{"formula": "C16H19BrO3S", "sg": "P-1", "xc": "r2SCAN+rVV10", "formation energy [eV per atom]": -0.20}
{"formula": "Sr2LuOsO6", "sg": "No. 14", "xc": "r²SCAN", "formation energy [eV per atom]": -2.77}
{"formula": "Pt4Ag2Se3S3", "sg": "No. 156", "xc": "AM05", "remark": "doubtful: it includes the strain energy of another functional's geometry", "formation energy [eV per atom]": -0.27}
{"formula": "IrPt3Cu2Au2As", "sg": "Amm2", "xc": "r2SCAN+rVV10", "formation energy [eV per atom]": -0.03}
{"formula": "alpha-tellurium dioxide", "xc": "HSE06+D3", "formation energy [eV per atom]": -1.00, "expt.": "formation enthalpy -322.4 kJ/mol (298 K)"}
{"formula": "Mg2CoRh9", "sg": "P4/mmm", "xc": "r²SCAN", "formation energy [eV per atom]": -0.12}
{"formula": "BaScNi4P4", "sg": "No. 123", "xc": "r²SCAN", "formation energy [eV per atom]": -0.94}
{"formula": "Li2C2N2SeS", "sg": "No. 1", "case": "ordered P1 structure with 56% unlike-atom pairs", "xc": "HSE06", "formation energy [eV per atom]": -0.34}
{"formula": "CdHg3SSeTe2", "sg": "No. 38", "xc": "HSE06", "formation energy [eV per atom]": -0.34}
{"formula": "CaZn3Se4", "sg": "No. 6", "xc": "vdW-DF2", "formation energy [eV per atom]": -1.00}
{"formula": "BeZnSi2Sb4", "sg": "I-4", "xc": "r²SCAN", "formation energy [eV per atom]": 0.01}
{"formula": "Mn8Si2B3", "sg": "No. 59", "xc": "r²SCAN", "formation energy [eV per atom]": -0.32}
{"formula": "Rh0.254Pd0.746", "sg": "No. 225", "case": "random substitutional alloy", "xc": "r²SCAN", "formation energy [eV per atom]": 0.04}
{"formula": "SrCa2Ga", "sg": "No. 123", "xc": "r2SCAN+rVV10", "formation energy [eV per atom]": -0.22}
{"formula": "Hf2MnFe3", "sg": "No. 166", "xc": "r²SCAN", "formation energy [eV per atom]": -0.23}
{"formula": "Sn4SbAs3S2Te8", "sg": "No. 8", "xc": "r2SCAN+rVV10", "remark": "doubtful: it includes the strain energy of another functional's geometry", "formation energy [eV per atom]": -0.16}
{"formula": "La5YMo2O12", "sg": "No. 1", "xc": "HSE06", "remark": "not the ground state", "formation energy [eV per atom]": -3.08}
{"formula": "CsKFe4S6", "sg": "Amm2", "xc": "r²SCAN", "formation energy [eV per atom]": -0.93}
{"formula": "Sr2Si3O8", "sg": "No. 12", "xc": "MS2", "remark": "doubtful: it includes the strain energy of another functional's geometry", "formation energy [eV per atom]": -2.91}
{"formula": "barium stannate (BaSnO3)", "sg": "No. 167", "xc": "LDA", "formation energy [eV per atom]": -2.61}
{"formula": "FeAsP", "sg": "No. 10", "xc": "r²SCAN", "formation energy [eV per atom]": -0.24}
{"formula": "hexagonal antiperovskite Ba3SbN", "sg": "P63/mmc", "xc": "r²SCAN", "formation energy [eV per atom]": -1.09}
{"formula": "Ni6AlSi", "sg": "No. 123", "xc": "r²SCAN", "formation energy [eV per atom]": -0.43}
{"formula": "Hg2SeS", "sg": "No. 115", "xc": "r2SCAN+rVV10", "formation energy [eV per atom]": -0.21}
{"formula": "SnC6Si", "sg": "No. 82", "xc": "PET-OMat-S (machine-learned potential)", "formation energy [eV per atom]": 0.74}
{"formula": "Ta3Al5", "sg": "No. 65", "xc": "MS2", "formation energy [eV per atom]": -0.22}
{"formula": "YZrAg2", "sg": "No. 38", "xc": "r2SCAN+SOC", "remark": "doubtful: it includes the strain energy of another functional's geometry", "formation energy [eV per atom]": -0.08}
{"formula": "BaCo2Si2", "sg": "No. 139", "xc": "RPA@r2SCAN", "remark": "doubtful: it includes the strain energy of another functional's geometry", "formation energy [eV per atom]": -0.37}
{"formula": "chalcopyrite copper indium diselenide", "xc": "MS-B86bl", "remark": "doubtful: it includes the strain energy of another functional's geometry", "formation energy [eV per atom]": -0.37, "expt.": "formation enthalpy -200 kJ/mol"}
{"formula": "Al3Te3I", "sg": "No. 62", "xc": "r2SCAN+rVV10", "formation energy [eV per atom]": -0.55}
{"formula": "CoWO3(SeO4)", "sg": "No. 14", "xc": "r2SCAN+U+rVV10", "formation energy [eV per atom]": -1.45}
{"formula": "VNb", "sg": "No. 65", "xc": "RPA@r2SCAN", "formation energy [eV per atom]": 0.07}